DFT results

C12H16Cl3Cu3N4 (P-1) was studied in r²SCAN+rVV10, where its electron DOS effective mass equals 6.3 m₀, its conduction-band effective DOS at 300 K equals 4e+20 cm⁻³, its energy of the next conduction band above the lowest one equals 0.00 eV, its effective hole mass for density of states calculations equals 23 m₀, its valence band effective density of states N_v at 300 K equals 2.8e+21 cm⁻³ and its valence-band separation E_v1 − E_v2 equals 0.00 eV. Within r²SCAN+U+rVV10 shifted to the HSE06 gap, alpha-VO(HPO₄)·2H₂O is found to have a photon energy hν at the 1 per micron onset of direct absorption of 5.16 eV, a theoretical energy difference ΔE (absorption onset minus band gap) of 1.61 eV, a photon energy hν at the 10 per micron onset of direct absorption of 5.66 eV, an optical absorption coefficient for vertical transitions at a wavelength of 589 nm of 0.00 per μm and a limiting efficiency of a 0.5-micrometre-thick solar cell based on the direct absorption spectrum of 0.3 %. Within r²SCAN, tetragonal ScAu₄ (I4/m) is found to have a lowest optical-branch frequency at the BZ center (negative for an imaginary mode) of 71.02 cm^-1. Within r²SCAN+rVV10, Ta₁₇.₃Nb₉.₅Zr₂O₇₁.₁ glass (remark: a learned potential made the glass) is found to have a constant-volume specific heat (harmonic approximation, 500 K) of 0.410 J/g·K and a constant-volume specific heat (harmonic approximation, 600 K) of 0.425 J/g·K. monoclinic Pd₂PtTe₄ (C2/m) was studied in r²SCAN, where its ε_2 at 3 eV excluding the intraband (Drude) term equals 7.3 and its ε_2 at 5 eV excluding the intraband (Drude) term equals 6.1. Within r²SCAN, LiBaClF2 (Cmcm) is found to have a magnitude of e²qQ/h at the Ba site of 42.1 MHz, a highest pure quadrupole resonance frequency of barium of 21.3 MHz, a V_zz at the Cl nucleus of -1.54 ×10²¹ V/m², a Cl quadrupolar asymmetry parameter η_Q of 0.84, a magnitude of e²qQ/h at the Cl site of 3.04 MHz and a highest pure quadrupole resonance frequency of chlorine of 1.69 MHz. Within HSE, FeCu3 (I4/mmm) (on the lattice of FeIr3) is found to have a D(E) averaged from about 0.2 eV below to about 0.2 eV above E_F of 0.228 states/eV per atom, a spin polarization near the Fermi level of 7.87 % and a max. atomic spin moment m_s of 3.564 μB. Within r²SCAN, tetragonal Ca₄SbAsO (I4mm) is found to have a bulk modulus B of 54 GPa. Experiment gives undoped MgTiO3 (R-3) a band gap of 3.7 eV (298 K). Within HSE, Ta substituting for Mg in geikielite (MgTiO3) (R-3) (1 in 14) is found to have a theoretical widest DOS gap near the Fermi level E_F of 3.572 eV, a theoretical occupied-unoccupied gap of 1.451 eV, a net spin magnetization integrated over the cell of 3 μB and a max. atomic spin moment m_s of 0.610 μB. InGaAs₂(001) contacted by Au₃In was studied in r²SCAN, where its interfacial energy equals 0.31 J/m^2. Within r²SCAN, tetragonal Sc₁₂Mg₃Hf (P4/mmm) is found to have a maximum sphere-projected spin moment of 0.53 μB. Within r²SCAN, orthorhombic Sr₂VO₄Cl (Pbcm) (at 600 K) is found to have a frequency at 50% cumulative lattice thermal conductivity for 100 nm grains of 62 cm^-1 and a frequency at 90% cumulative lattice thermal conductivity for 100 nm grains of 338 cm^-1. Within r²SCAN, the (10-10) surface of Nb6FeAs2 (P-62m) (12.2 Å film) is found to have a D(E) averaged from about 0.2 eV below to about 0.2 eV above E_F of 0.705 states/eV per atom. In experiments on TaSi2 (P6222), the resistivity is 46.1 μΩ cm (bulk cast sputtering target). Within r²SCAN, tetragonal TaSi₂ (I4/mmm) is found to have an electrical resistivity at 300 K of 10 μΩ cm. As measured, SrO (Fm-3m) has an electronic permittivity of 3.46 (rocksalt). Within PBE+D3, rock-salt SrO (Fm-3m) is found to have a clamped-ion dielectric permittivity ε(∞) of 3.80. Within DFT-LDA, the (112̄0) facet of trigonal CaMg₂AsSb (P3m1) (11.2 Å film) is found to have a surface electron affinity (EA) of 3.7 eV. Within HSE06 with spin–orbit coupling, electron carriers in tetragonal AgIn₃P₂Se₂ (P4̄m2) is found to have a Seebeck coefficient S at T = 300 K and doping concentration 1e+18 cm⁻³ of -196 uV/K and a Seebeck coefficient S at T = 300 K and doping concentration 1e+19 cm⁻³ of -64 uV/K. monoclinic Na₂Pa₂ZrSe₆ (C2/m) was studied in HSE, where its theoretical E_gap equals 0.0 eV. TaIr2Ni (P4/mmm) was studied in DFT-LDA, where its lowest optical-branch frequency at the BZ center (negative for an imaginary mode) equals 117.8 cm^-1. Within r²SCAN with HSE06 band edges, Sn3Pt on amorphous Al2O3 (remark: a learned potential made the glass; doubtful) is found to have a φ_Bp of 4.068 eV. Within r²SCAN, Th4Si3S (I4/mmm) is found to have a 6d orbital population per Th atom (occupied states) of 2.7, an occupied Th 6d band centre relative to E_F of -2.58 eV, a 5f orbital population per Th atom (occupied states) of 0.4, an occupied Th 5f band centre relative to E_F of -1.59 eV, a 3p orbital population per Si atom (occupied states) of 2.9 and an occupied Si 3p band centre relative to E_F of -1.87 eV. Within r²SCAN, orthorhombic Ba₄CuAg₃ (Pmm2) is found to have a 5p orbital population per Ba atom (occupied states) of 6.0, an occupied Ba 5p band centre relative to E_F of -14.46 eV, a 3d orbital population per Cu atom (occupied states) of 9.9, an occupied Cu 3d band centre relative to E_F of -2.67 eV, a 4d orbital population per Ag atom (occupied states) of 9.9 and an occupied Ag 4d band centre relative to E_F of -5.01 eV. Within r²SCAN, monoclinic Pd₂Co₂Ni₂SiGe₂ (Pm) (remark: doubtful) is found to have a lattice constant a of 6.101 Å and a c-axis length of 6.124 Å. Within HSE, the N vacancy in monoclinic Al₇BN₈ (Cm) (site 2a at 0.42 0 0.67) is found to have a charge-state transition level (+3/+2) referenced to the VBM of 0.82 eV, a charge-state transition level (+3/+2) under the CBM of 4.24 eV, a charge-state transition level (+2/+1) referenced to the VBM of 1.06 eV, a charge-state transition level (+2/+1) under the CBM of 3.99 eV, a charge-state transition level (+1/0) referenced to the VBM of 4.14 eV and a charge-state transition level (+1/0) under the CBM of 0.92 eV.